[optPBE-vdW] intermetallic SrCaAg2Ga2 (P-3m1, trigonal): lowest optical-branch frequency at the BZ center (negative for an imaginary mode) = 64.46 cm-1
[r2SCAN+rVV10] intermetallic La4RuBi2 (I4/mmm, tetragonal): ωp = 2.92 eV, RMS Fermi velocity = 3.82 ×10⁵ m/s, figure of merit ρ0λ = 24.3 ×10⁻¹⁶ Ω m², minimum unscreened plasma frequency = 2.42 eV, maximum plasma energy ħω_p = 3.13 eV, ρ × λ (best axis) = 20.8 ×10⁻¹⁶ Ω m²
[HSE06 + spin-orbit coupling] Ba3BO3P (P63/mmc, hexagonal), positive charge carriers (holes): S (900 K, doping 1e+18 cm⁻³) = 712 uV/K, S (900 K, doping 1e+19 cm⁻³) = 514 uV/K, S (900 K, doping 1e+20 cm⁻³) = 314 uV/K
[r2SCAN + spin-orbit coupling] InAsS3 (Cmc21, orthorhombic) (remark: The undoped crystal's own electrons and holes change the coefficient by 10 μV/K or more up to 10¹⁸ per cm³ at 900 K, and the second set's often at heavier doping and lower temperature too. Those values hang on the gap, and on giving electrons and holes the same relaxation time. r2SCAN usually makes a gap too narrow. HSE06 gives these bands a gap of 1.48 eV): ratio of a-axis electrical conductivity to relaxation time at 600 K without doping = 0.00042 ×10¹⁸ per Ω m s, ratio of a-axis electrical conductivity to relaxation time at 900 K without doping = 0.030 ×10¹⁸ per Ω m s, b-axis electrical conductivity per relaxation time σ/τ of the undoped material at 600 K = 5e-05 ×10¹⁸ per Ω m s, b-axis electrical conductivity per relaxation time σ/τ of the undoped material at 900 K = 0.0032 ×10¹⁸ per Ω m s, intrinsic σ/τ along c at 600 K = 6.7e-05 ×10¹⁸ per Ω m s, intrinsic σ/τ along c at 900 K = 0.0043 ×10¹⁸ per Ω m s
[r2SCAN] MgCa2PoO6 (P21/c, monoclinic): energy above the ground-state hull = 0.0 meV per atom, cohesive energy of the solid = 4.81 eV/atom, crystal density = 5.47 g cm⁻³, formation energy with SOC = -2.231 eV/atom
[HSE06 + spin-orbit coupling] thortveitite-type Sc2Si2O7, positive charge carriers (holes): max. power factor/τ (T = 300 K) = 14 ×10¹⁰ W/(m K² s), max. power factor/τ (T = 600 K) = 25 ×10¹⁰ W/(m K² s), max. power factor/τ (T = 900 K) = 27 ×10¹⁰ W/(m K² s)
[r2SCAN] Gd2CCl (R-3m, rhombohedral): number of electrons in occupied 5d states per Gd atom = 2.0, Gd 5d-band center vs. EF (occupied states) = -3.10 eV, number of electrons in occupied 4f states per Gd atom = 7.0, Gd 4f-band center vs. EF (occupied states) = -5.40 eV, number of electrons in occupied 2p states per C atom = 3.3, C 2p-band center vs. EF (occupied states) = -2.31 eV
[r2SCAN] Mg0.25Zn0.75SiP2 (I-42d), random alloy: formation energy from the elements = -0.42 eV/atom
[r2SCAN+rVV10] BaIrSb (P213): interband part of Im ε(ω) at a photon energy of 0.5 eV = 17, interband part of Im ε(ω) at a photon energy of 0.75 eV = 21, interband part of Im ε(ω) at a photon energy of 1 eV = 21, interband part of Im ε(ω) at a photon energy of 1.25 eV = 21, interband part of Im ε(ω) at a photon energy of 1.5 eV = 17, interband part of Im ε(ω) at a photon energy of 2 eV = 16
[r2SCAN] yttrium germanide YGe3 (Cmcm, orthorhombic): formation energy from the elements = -0.48 eV/atom
[r2SCAN] BaB5O7N (Pna21, orthorhombic): atomic volume = 8.3 Å³/atom
[r2SCAN] PdPt3In4 (R3): spectral width of the indefinite-permittivity range = 0.00 eV, ⟨ε2^inter⟩ (800–2500 nm) = 38
[r2SCAN+rVV10] alpha-GeTe (R3m, rhombohedral), (01-15)-oriented surface: surface formation energy = 0.38 J m⁻²
[r2SCAN+rVV10] cesium sodium zinc arsenide Cs2Na2ZnAs2 (R-3m, rhombohedral): ab-plane hole mass = 2.7 mₑ, hole effective mass along c = 1.6 mₑ
[r2SCAN] Ru2Si (I4/mmm): D(EF) = 0.84 per eV per atom
[HSE06] Na5H4F (R-3m, rhombohedral), neutral Li interstitial defect, 40 atoms per supercell: theoretical maximum gap around the Fermi energy = 4.670 eV, theoretical E_gap (HOMO-LUMO) = 0.000 eV